Within r2SCAN+U, monoclinic Na4LiNi5O10 in C2/m is found to have a Neel temperature of 28 K, a mean field temperature of 45 K, a Curie Weiss temperature of 11 K, a magnon bandwidth of 49 meV, a fastest magnon speed of 4.6 km/s and a slowest magnon speed of 2.1 km/s.
Within PBE0, the Ta–Mg complex (Ta(Zr)–Mg(Zr)) in monoclinic zirconia in P21/c is found to have a transition level above valence band (-1/-2) of 5.36 eV.
Ti5MnGa2 in I4/mmm was studied in r2SCAN meta-GGA, where its field gradient Vzz (Mn) equals 5.09 ×10²¹ V/m², its field gradient's asymmetry (Mn) equals 0.00, its quadrupole coupling size (Mn) equals 40.6 MHz, its highest NQR line (Mn) equals 12.2 MHz, its field gradient Vzz (Ga) equals -2.89 ×10²¹ V/m² and its field gradient's asymmetry (Ga) equals 0.00.
Within DFT-LDA, cubic cobalt phosphoselenide in P213 (with the lattice vectors of RhPSe) is found to have a lowest optical phonon at the zone centre (negative if imaginary) of 142.7 cm⁻¹.
rhombohedral strontium cobaltite in R-3m was studied in r2SCAN meta-GGA, where its Curie temperature equals 965 K, its mean field temperature equals 1690 K, its Curie Weiss temperature equals 1690 K and its magnon bandwidth equals 725 meV. Measurements on SrCoO3 (perovskite, Pm-3m) find a Curie temperature of 280 K.
Hf6Co7Al16 in Fm-3m was studied in r2SCAN meta-GGA, where its elastic constant (C11) equals 247 GPa, its elastic constant (C12) equals 92.8 GPa and its elastic constant (C44) equals 116 GPa.
Within DFT (PBEsol), tetragonal Ti4WCo3 in P4/mmm is found to have an energy of formation of -0.30 eV per atom.
Within HSE06 hybrid DFT, orthorhombic BaSrSc4S4Se4 in C222 (P = 4 GPa) is found to have a computed band gap of 2.90 eV.
Within r2SCAN with HSE06 band edges, P-site Se (Se(P)) in trigonal CaIr2P2 in P3221 (under the most favorable growth conditions for the defect) (remark: further charges may be stable) is found to have a formation energy with Fermi level at valence band top (charge +1) of 2.35 eV, a formation energy with Fermi level at valence band top (charge -1) of 3.47 eV, a formation energy with Fermi level at valence band top (charge -2) of 4.25 eV and a formation energy with Fermi level at valence band top (charge -3) of 5.05 eV.
Within r2SCAN meta-GGA, rhombohedral magnesium orthovanadate in R-3m is found to have a distance to the next valence band of 0.17 eV.
Within r2SCAN meta-GGA, monoclinic Pd6PtIn in C2/m (remark: metallic, and in good metals electrons carry most of the heat) is found to have a bulk over shear modulus of 3.57, a longitudinal sound speed of 4.44 km/s, a transverse sound speed of 2.01 km/s, a mean sound speed of 2.26 km/s, a Debye temperature of 271 K and a minimum lattice thermal conductivity of 0.76 W/(m K).
Within BLYP, orthorhombic LuRu2RhB2 in Cmmm is found to have a volume of 13.6 Å³ per atom.
Ca2CuSi in P21/m was studied in r2SCAN meta-GGA, where its shear modulus equals 26.7 GPa, its Young's modulus equals 66.2 GPa, its Poisson ratio equals 0.24, its density equals 2.95 g/cm³, its hydrostatic bulk modulus equals 40.9 GPa and its universal anisotropy index equals 0.91.
monoclinic Ca2Au2In3Al in Cm was studied in r2SCAN meta-GGA, where its states at Fermi level with spin-orbit coupling equals 0.29 per eV per atom.
Within r2SCAN and r2SCAN+rVV10, triclinic Tl3SbS4 in P-1 is found to have an electronic permittivity of 7.49, an ionic permittivity of 15.0, a refractive index of 2.74, a birefringence of 0.080, a reflectance below the gap of 0.216 and an electronic polarisability of 36.0 Å³ per formula unit.
Within r2SCAN + spin-orbit coupling, monoclinic Hg2SeBrCl in C2/m is found to have a valence spin splitting of 0.00 meV, a valence spin splitting coefficient α of 0.00 eV Å, a conduction spin splitting of 0.00 meV and a conduction spin splitting coefficient α of 0.00 eV Å.